SCAN+rVV10 gives Hg$_2$SSe [#156] a structural energy difference relative to the I$\bar{4}$2d form of 9.21 meV atom⁻¹.